* BiCuSeO (P4/nmm): LDA unit cell volume 131.9 Å³, number of formula units Z 2, volume per atom 16.48 Å³
* CaAu6In2 (C2/m): r2SCAN cell volume (Z = 2) 352.6 Å³
* Y3Cu2Ag3 (P-62m): r2SCAN cell volume (8 atoms) 168.5 Å³
* H6InGaN2F6 (Cm): SevenNet-l3i5 (machine-learned potential) cell volume V 339.3 Å³, number of formula units Z 2
* BaAgSn6 (P4/mmm): r2SCAN unit cell volume 243.7 Å³, number of atoms in the cell 8
* rock-salt niobium(IV) carbide: r2SCAN volume of the unit cell 90.05 Å³, number of atoms in the cell 8
* MgSc2GeN4 (I-42m): LDA unit cell volume 204.2 Å³, number of atoms in the cell 16
* In2GaTe2Se (Imm2): PBEsol unit cell volume 314.0 Å³, number of formula units Z 2
* Ca2LuRuO6 (C2/m): HSE06 unit cell volume 252.8 Å³, number of atoms in the cell 20
* V2Se (P4/nmm): r2SCAN+D3(BJ) unit cell volume 92.74 Å³, number of atoms in the cell 6
* AlB3N2P2 (Cm): r2SCAN+D3(BJ) unit-cell volume 195.0 Å³, number of formula units Z 2
* ceria (cerium(IV) oxide) (Fm-3m): r2SCAN+D3(BJ) volume of the conventional unit cell (12 atoms) 159.6 Å³
* AgWF8 (P21): r2SCAN+U unit cell volume (Z = 2) 330.0 Å³
* ZnNiF4 (P21/c): r2SCAN unit-cell volume (12 atoms) 123.5 Å³
* AgHg7Cd24Se32 (P-43m): r2SCAN+rVV10 unit cell volume (Z = 1) 1820 Å³
* Y3Pt2Si3 (Cmcm): r2SCAN unit cell volume 626.9 Å³, number of formula units Z 4